{"compound": "ZrPt2Ag", "space_group": "P4/mmm", "method": "HSE06 hybrid DFT", "cell volume V (4 atoms) [Å³]": 68.56}
{"compound": "Sr2Cu4AgSb3", "space_group": "P-4m2", "method": "r2SCAN meta-GGA", "cell volume V (10 atoms) [Å³]": 215.6}
{"compound": "Sr₆AsP₂At₃", "space_group": "C2/m", "method": "r2SCAN meta-GGA", "cell volume V (Z = 2) [Å³]": 877.3}
{"compound": "NiCo3O6", "space_group": "P2/m", "method": "r2SCAN meta-GGA", "cell volume V (Z = 1) [Å³]": 90.20, "volume per atom [Å³]": 9.020}
{"compound": "SrCaLa2Ag2Se6", "space_group": "Pm", "method": "r2SCAN meta-GGA", "cell volume V [Å³]": 327.1, "number of formula units Z": 1}
{"compound": "RbNa₂PO₄", "space_group": "Pna2₁", "method": "r2SCAN meta-GGA", "cell volume V [Å³]": 459.8, "number of atoms in the cell": 32}
{"compound": "CsRbSnI₆", "space_group": "F-43m", "method": "PET-OMat-S (machine-learned potential)", "cell volume V (Z = 4) [Å³]": 1718}
{"compound": "GaBAs₂", "space_group": "Pmc2₁", "method": "r2SCAN meta-GGA", "cell volume V [Å³]": 143.2, "number of atoms in the cell": 8}